Calculations on V14WFe intermetallic (Cmmm) with r2SCAN meta-GGA yield a nearest-neighbour spacing d(V–V) of 2.54 Å, a nearest-neighbour V–Fe distance of 2.56 Å and a nearest-neighbour V–W distance of 2.58 Å.